Calculated properties

HfZr2N (space group R-3m) by r2SCAN -> distance to the convex hull 83 meV atom⁻¹, E_coh 6.59 eV per atom, DOS at EF 0.91 per eV per atom, unenhanced Sommerfeld coefficient γ 8.60 mJ/(mol K²), ρ 8.72 g cm⁻³, heat of formation with spin-orbit effects included -0.965 eV per atom
Sn₃Rh₄Ge (space group Pm, No. 6) by r2SCAN -> distance to the convex hull 40 meV atom⁻¹, E_coh 4.91 eV per atom, DOS at EF 0.39 per eV per atom, unenhanced Sommerfeld coefficient γ 7.28 mJ/(mol K²), ρ 9.73 g cm⁻³, heat of formation with spin-orbit effects included -0.476 eV per atom
AuRh₂Sc₆ (space group Immm, No. 71) by r2SCAN -> distance to the convex hull 51 meV atom⁻¹, E_coh 4.95 eV per atom, DOS at EF 0.83 per eV per atom, unenhanced Sommerfeld coefficient γ 17.55 mJ/(mol K²), ρ 6.10 g cm⁻³, heat of formation with spin-orbit effects included -0.688 eV per atom
BaIr2As2 (space group I4/mmm) by r2SCAN -> distance to the convex hull 0.0 meV atom⁻¹, E_coh 5.16 eV per atom, DOS at EF 0.54 per eV per atom, unenhanced Sommerfeld coefficient γ 6.35 mJ/(mol K²), ρ 10.37 g cm⁻³, heat of formation with spin-orbit effects included -0.734 eV per atom
Ag₂RuLa₃ (space group P2/m, No. 10) by r2SCAN -> distance to the convex hull 57 meV atom⁻¹, E_coh 4.22 eV per atom, DOS at EF 0.81 per eV per atom, unenhanced Sommerfeld coefficient γ 11.52 mJ/(mol K²), ρ 7.86 g cm⁻³
PaSrRa₂O₆ (space group C2/m, No. 12) by r2SCAN -> distance to the convex hull 8 meV atom⁻¹, E_coh 5.95 eV per atom, DOS at EF 0.37 per eV per atom, unenhanced Sommerfeld coefficient γ 8.8 mJ/(mol K²), ρ 7.80 g cm⁻³, heat of formation with spin-orbit effects included -3.166 eV per atom
Sr2CuZn3Sn4 (space group P-4m2) by r2SCAN -> distance to the convex hull 28 meV atom⁻¹, E_coh 2.87 eV per atom, DOS at EF 0.29 per eV per atom, unenhanced Sommerfeld coefficient γ 6.9 mJ/(mol K²), ρ 6.35 g cm⁻³, heat of formation with spin-orbit effects included -0.381 eV per atom
Rh₃HfMg₂ (space group P4/mmm, No. 123) by r2SCAN -> distance to the convex hull 36 meV atom⁻¹, E_coh 5.12 eV per atom, DOS at EF 0.30 per eV per atom, unenhanced Sommerfeld coefficient γ 4.20 mJ/(mol K²), ρ 9.49 g cm⁻³, heat of formation with spin-orbit effects included -0.769 eV per atom
TiNbAu6 (space group C2/m) by r2SCAN -> distance to the convex hull 83 meV atom⁻¹, E_coh 4.13 eV per atom, DOS at EF 0.51 per eV per atom, unenhanced Sommerfeld coefficient γ 9.60 mJ/(mol K²), ρ 15.94 g cm⁻³, heat of formation with spin-orbit effects included -0.203 eV per atom
CuRh₅Zr₆ (space group Immm, No. 71) by r2SCAN -> distance to the convex hull 74 meV atom⁻¹, E_coh 6.12 eV per atom, DOS at EF 1.00 per eV per atom, unenhanced Sommerfeld coefficient γ 28.3 mJ/(mol K²), ρ 8.84 g cm⁻³
Ag₃La (space group P6₃/mmc, No. 194) by r2SCAN -> distance to the convex hull 76 meV atom⁻¹, E_coh 3.33 eV per atom, DOS at EF 0.56 per eV per atom, unenhanced Sommerfeld coefficient γ 5.28 mJ/(mol K²), ρ 8.26 g cm⁻³
Au₃RhY₄ (space group P4/mmm, No. 123) by r2SCAN -> distance to the convex hull 39 meV atom⁻¹, E_coh 4.92 eV per atom, DOS at EF 0.56 per eV per atom, unenhanced Sommerfeld coefficient γ 10.48 mJ/(mol K²), ρ 9.79 g cm⁻³, heat of formation with spin-orbit effects included -0.918 eV per atom
Pd₂ZrSrSb₂ (space group P3̄m1, No. 164) by r2SCAN -> distance to the convex hull 8 meV atom⁻¹, E_coh 4.40 eV per atom, DOS at EF 0.48 per eV per atom, unenhanced Sommerfeld coefficient γ 6.78 mJ/(mol K²), ρ 7.43 g cm⁻³, heat of formation with spin-orbit effects included -0.934 eV per atom
Sn₂Au₂PdSb₂ (space group C2/m, No. 12) by r2SCAN -> distance to the convex hull 15 meV atom⁻¹, E_coh 3.43 eV per atom, DOS at EF 0.43 per eV per atom, unenhanced Sommerfeld coefficient γ 7.07 mJ/(mol K²), ρ 10.01 g cm⁻³, heat of formation with spin-orbit effects included -0.215 eV per atom
Pt₃IrLa₂Ge₄ (space group P4̄m2, No. 115) by r2SCAN -> distance to the convex hull 28 meV atom⁻¹, E_coh 5.74 eV per atom, DOS at EF 0.58 per eV per atom, unenhanced Sommerfeld coefficient γ 13.8 mJ/(mol K²), ρ 11.64 g cm⁻³, heat of formation with spin-orbit effects included -0.972 eV per atom
ScTiPd2 (space group Fm-3m) by r2SCAN -> distance to the convex hull 92 meV atom⁻¹, E_coh 4.88 eV per atom, DOS at EF 0.95 per eV per atom, unenhanced Sommerfeld coefficient γ 8.96 mJ/(mol K²), ρ 7.56 g cm⁻³